DFT results

Crystal; Symmetry; Theory; Voigt–Reuss–Hill shear modulus [GPa]; Young's modulus E in the Hill approximation [GPa]; max. Γ phonon freq. (computed cell) [1/cm]; Mixing enthalpy with respect to Fm-3m ZrC and Fm-3m TiC [meV per atom]; νH; Polycrystalline longitudinal elastic wave velocity vl [km/s]
ordered Zr0.5Ti0.5C; P4/mmm; PET-OMAD-S (machine-learned potential); 145.1; 357.8; 632.5; 97.63; 0.233; 8.381